DFT results

crystal	symmetry	theory	electron mobility at 300 K (mean over directions) [cm²/(V s)]	electron mobility at 300 K (in the basal plane) [cm²/(V s)]	electron mobility at 300 K (along c) [cm²/(V s)]
tetragonal MgLiBN2	#119	PBEsol on HSE06 bands with spin–orbit coupling	152.3	165.5	125.9